First-principles data

| Crystal | Space group | Case | Theory | Result | lab value |
|---|---|---|---|---|---|
| Ir₂PdZn₄ | I4/mmm | Pdᵢ⁰, 28-atom host supercell | r2SCAN | DOS within ~0.4 eV of EF 0.257 states/eV per atom | - |
| Fe2IrGa | F-43m | - | r2SCAN | Im ε_inter at ħω = 0.5 eV 32; Im ε_inter at ħω = 0.75 eV 22; Im ε_inter at ħω = 1 eV 15; Im ε_inter at ħω = 1.25 eV 10; Im ε_inter at ħω = 1.5 eV 18; Im ε_inter at ħω = 2 eV 26 | - |
| TaPt | Pmma | +2% uniaxial strain along [001] | HSE06 | DOS within ~0.2 eV of EF 0.633 states/eV per atom; ⟨vF⟩ 4.677 10⁵ m/s; strain energy 7.266 meV/atom; applied uniaxial stress (σ > 0 for tension) 6.833 GPa | - |
| CsBe₄P₃ | P4/mmm | uniaxial strain ∥ [100]: +2% | GW (G₀W₀@LDA) | theoretical VBM–CBM gap 1.55 eV | - |
| Ti₃SnO₈(011) surface | Immm | top layer 2 O, then TiSn, from the bulk band edges | r2SCAN | conduction band minimum below the vacuum level 5.69 eV | - |
| Nb5Mn3 | P4/mmm | - | LDA | volume per atom 14.5 A^3/atom | - |
| Ba₂CaCuMn₂F₁₄ | C2/c | - | r²SCAN+U | elastic constant C46 -0.2 GPa | - |
| ZnSiF₆·6H₂O | R-3 | - | r²SCAN+rVV10 | ΔE_hull 0.0 meV/atom; cohesive energy of the solid 3.93 eV/atom; volumetric mass density 2.33 g/cm^3 | density = 2.104 g/cm³ (hexagonal) |